Simulation summary

* cubic ScPt (110) on top of monoclinic In2Si2O7 (110): r2SCAN+rVV10 with HSE06 band edges (remark: this method failed a lab check: a barrier's change between two metals on one substrate) Schottky barrier Φ_n 0.70 eV, Schottky barrier Φ_p 4.07 eV
* trigonal Pu2O2S (plutonium(III) oxysulfide) (P-3m1): HSE06 calculated bandgap 2.28 eV
* TiCo3Al2 (P4/mmm): PBEsol+DMFT largest long-lived d-shell local moment in the paramagnetic state 0.280 μB, largest equal-time local magnetic moment of any d shell 1.592 μB, quasiparticle mass enhancement factor m*/m_b 1.522
* trigonal Cs3IBr2 (P-3m1): r2SCAN+rVV10 average electron effective mass 0.38 m₀
* orthorhombic Sn2RhLa (Cmcm): r2SCAN electron occupation of the 5d subshell per lanthanum atom 2.2, centre of gravity of the occupied La 5d states with respect to the Fermi energy -2.47 eV, electron occupation of the 4f subshell per lanthanum atom 0.2, centre of gravity of the occupied La 4f states with respect to the Fermi energy -1.79 eV, electron occupation of the 4d subshell per rhodium atom 8.4, centre of gravity of the occupied Rh 4d states with respect to the Fermi energy -2.50 eV
* tetragonal Rh6CoCr (P4/mmm): r2SCAN maximum local spin magnetic moment μ_spin within a sphere 2.61 μB
* orthorhombic VTi2O4 (Fdd2), double counting: following, kelvin: 600: r2SCAN+DMFT at 600 K minimum of the magnetic-ion character at the VBM and at the CBM (DMFT, 0 if gapless or if the gap is set by a wide band) 0.00 %
* trigonal BaNa2S2 (P-3m1): r2SCAN+rVV10 modulus of elasticity in shear 22 GPa, E-modulus 56 GPa
* orthorhombic FeBON (Pmc2_1): r2SCAN elastic modulus c44 133 GPa, elastic modulus c55 110 GPa, elastic modulus c66 111 GPa
* rhombohedral Sn4SrSe8 (R-3m): r2SCAN+rVV10 lattice vibrational free energy at 50 K 21 meV/atom, lattice vibrational free energy at 100 K 14 meV/atom, lattice vibrational free energy at 200 K -13 meV/atom, lattice vibrational free energy at 298 K -51 meV/atom, lattice vibrational free energy at 600 K -213 meV/atom, lattice vibrational free energy at 1000 K -488 meV/atom
* monoclinic NiHf4Ge4 (C2/m): r2SCAN interband contribution to ε_2 at 3 eV 14, interband contribution to ε_2 at 5 eV 13
* tetragonal Ga2Sc4N (I4/mmm): HSE06 volume per atom 18.7 Å³ per atom
* P6/mmm YSi2(11-20) on R3m Sb2TeSe2(0001): r2SCAN+rVV10 with HSE06 band edges (remark: this method failed a lab check: a barrier's change between two metals on one substrate) Schottky barrier Φ_p 0.719 eV
* tetragonal ordered Ba1.5Sr0.5Mg (P4mm): r2SCAN ρλ along the worst axis 166 ×10⁻¹⁶ Ω m²
* monoclinic V2Ti2Li3O8 (C2/m): r2SCAN+U shifted to the HSE06 gap refractive index at 55° from [001] at a wavelength of 589 nm 2.68, b-axis refractive index at 589 nm 2.47, refractive index at 589 nm for light polarized at 19° to a 2.66
* tetragonal Ga5PdIr4 (P4/mmm): r2SCAN CIELAB lightness L* 75, CIELAB red-green coordinate a* 2, yellowness (b*) 8, chroma (C*_ab) 8
* monoclinic Co2Sc5 (C2/c): PBEsol lowest zone-centre optic mode frequency (negative when imaginary) 61.81 cm^-1
* monoclinic ordered GeTe0.5Se0.5 (Pm): r2SCAN+SOC (remark: The undoped crystal's own electrons and holes change the coefficient by 10 μV/K or more up to 10¹⁸ per cm³ at 300 K, up to 10¹⁹ at 600 K and up to 10²⁰ at 900 K, and the second set's often at heavier doping and lower temperature too. Those values hang on the gap, and on giving electrons and holes the same relaxation time. r2SCAN usually makes a gap too narrow. HSE06 gives these bands a gap of 0.11 eV) thermopower S (undoped, best-conducting direction, 300 K) -96 μV K⁻¹, thermopower S (undoped, best-conducting direction, 600 K) 121 μV K⁻¹, thermopower S (undoped, best-conducting direction, 900 K) 107 μV K⁻¹, thermoelectric power of the undoped crystal along its second-best conducting axis at 300 K 44 μV K⁻¹, thermoelectric power of the undoped crystal along its second-best conducting axis at 600 K -24 μV K⁻¹, thermoelectric power of the undoped crystal along its second-best conducting axis at 900 K 9 μV K⁻¹
* Ag4Al7 (C2/m), (80-1) surface: r2SCAN WF 4.24 eV
* monoclinic InMg2AgSe4 (Cm): r2SCAN+rVV10 shifted to the HSE06 gap b-axis refractive index at 589 nm 2.35, refractive index nearly perpendicular to (100) at a wavelength of 589 nm 2.47, refractive index at 8° from [001] at a wavelength of 589 nm 2.64
* Sc3TiCo4 (P4/mmm): r2SCAN interband contribution to ε_2 at 0.5 eV 30, interband contribution to ε_2 at 0.75 eV 20, interband contribution to ε_2 at 1 eV 16, interband contribution to ε_2 at 1.25 eV 14, interband contribution to ε_2 at 1.5 eV 14, interband contribution to ε_2 at 2 eV 18
* trigonal NiBiTeO6 (P-31c): r2SCAN+U m(Bi) -0.04 μB, m(Ni) 1.37 μB, m(O) -0.06 μB
* trigonal FeMnGe (P-3m1): r2SCAN modulus of elasticity in shear 56 GPa, E-modulus 142 GPa
* orthorhombic SnTaV2 (Cmcm): r2SCAN volumetric mass density 10.28 g/cc, mean nearest-neighbour distance 2.665 angstrom, lattice parameter along the a axis 6.102 angstrom, b-axis length 9.364 angstrom, unit cell dimension c 4.540 angstrom, ⟨d⟩ from the V site to its 12 NNs 2.853 angstrom